First-principles data

crystal	space group	case	functional	remark	result
Cu9(PO4)8	#2	-	r²SCAN	-	calculated density 3.80 g/cm³
Ba4CuAu2	C2/m	-	HSE06	-	enthalpy of formation -0.39 eV/atom
1L-GeSe/1L-SnSb2Te4	-	-	r2SCAN+rVV10	-	interlayer binding energy 19.03 meV Å⁻²; interlayer distance 3.304 Å; interface dipole energy 0.035 eV
CuAlSe2(110) (I-42d)/SiGe(110) (F-43m) stack	-	-	r2SCAN+rVV10 with HSE06 band edges	not checked against measurements	band offset VBM(film) − VBM(substrate) -1.20 eV
titanite-type CaGe2O5	C2/c	electrons	r2SCAN + spin-orbit coupling	-	S (600 K, doping 1e+18 cm⁻³) -452 uV/K; S (600 K, doping 1e+19 cm⁻³) -258 uV/K; S (600 K, doping 1e+20 cm⁻³) -96 uV/K
CaCu4In	#216	-	r²SCAN	-	Tc (μ* = 0.10) 0.24 K; Tc (μ* = 0.16) 0.00 K
YbCN3H3	P63/m	-	r²SCAN	-	Re(ε) at 633 nm 2.5; Im(ε) at 633 nm 3.6
ZrTe3(001) (P21/m)/Ca2V2O7(001) (P-1) interface	-	-	r2SCAN+rVV10	-	minimum atom–atom distance between film and substrate 2.97 Å; interface dipole potential 0.05 eV
Ba6PdS5	#12	-	r2SCAN+rVV10	-	Ba 5p orbital occupancy per atom 6.0; occupied Ba 5p band center relative to the valence band maximum -12.56 eV; Pd 4d orbital occupancy per atom 9.8; occupied Pd 4d band center relative to the valence band maximum -1.25 eV; S 3p orbital occupancy per atom 5.5; occupied S 3p band center relative to the valence band maximum -1.78 eV
Hf2TiZn5	#139	-	r²SCAN	-	unscreened Drude ħω_p 3.37 eV; smallest eigenvalue of the unscreened plasma frequency tensor 2.29 eV; energy of the lowest-lying plasmon 15.29 eV; localized surface plasmon resonance quality factor −ε1/ε2 at 633 nm 0.07; total solar absorptance of an opaque surface 43 %; T_vis of a 10 nm film 23 %
BaEuCd4	#191	-	r²SCAN	-	magnitude of e²qQ/h at the Eu site 202 MHz; highest Eu NQR frequency 60.6 MHz; principal EFG component Vzz at the Cd site 12.4 ×10²¹ V/m²; (Vxx − Vyy)/Vzz at the Cd site 0.05
Sr2PdPtO6	R-3	-	r²SCAN	-	single-crystal elastic constant C15 7.0 GPa
V4MoAl	#123	at a pressure of 4 GPa	LAK	-	calculated E_gap 0.00 eV
sodium ozonide (NaO3)	#4	uniaxial strain ε = +1% along [001]	OFR2	-	average DOS within approximately ±0.2 eV of the Fermi level 1.145 states/eV per atom
ZrHf3Si3Ge	#6	-	SG4	-	enthalpy of formation -0.95 eV/atom
Nb3Cl8	R-3m	-	r2SCAN+rVV10 shifted to the HSE06 gap	-	long-wavelength refractive index 2.64; electronic dielectric constant 6.99; real part of the complex refractive index at 589 nm 2.41; long-wavelength refractive-index anisotropy 0.339; birefringence Δn at 589 nm 0.723; direct absorption edge (α = 1 μm⁻¹) 1.34 eV
Ba3Y2F12	#127	-	r²SCAN	-	principal EFG component Vzz at the Y site -7.17 ×10²¹ V/m²; (Vxx − Vyy)/Vzz at the Y site 0.18
C5H5AlBr3N	P21/c	-	r2SCAN+rVV10	-	enthalpy of formation -0.40 eV/atom
amorphous SiO2	-	Se on Si's site, mean over sites	HSE06	this method failed its lab check; a learned potential made the glass; HSE06 spreads holes too much in silica	(2+/+) defect level above the top of the valence band 0.81 eV; (2+/+) defect level below the bottom of the conduction band 6.68 eV; (+/0) defect level above the top of the valence band 1.40 eV; (+/0) defect level below the bottom of the conduction band 6.09 eV; (0/-) defect level above the top of the valence band 5.60 eV; (0/-) defect level below the bottom of the conduction band 1.89 eV
SmCoC2	#9	-	r²SCAN	-	product of resistivity and electron mean free path along the least favourable axis 226 ×10⁻¹⁶ Ω m²
La2Ti3O9	#2	-	r²SCAN	-	energy separation ΔE to the next valence band 0.04 eV
BiAuO2	C2/c	-	r²SCAN	-	magnetic moment 0.00 μ_B/atom
Rh2IrIn3	Cmmm	-	r²SCAN	-	Fermi-level DOS including spin-orbit effects 0.54 per eV per atom
ordered Ga0.5Al0.5N	#156	O_N, Wyckoff site 1b, x = 1/3, y = 2/3, z = 0.87	HSE06	further charges may be stable	(+/-) defect level above the top of the valence band 4.15 eV; (+/-) defect level below the bottom of the conduction band 0.06 eV